Computed values

Calculations on trigonal Gd$_3$O(CO$_3$)$_3$(OH) [P31c] with PBEsol, at the ground state's structure yield an estimated energy of the trivalent cerium 5d state below the bottom of the conduction band of 0.84 eV.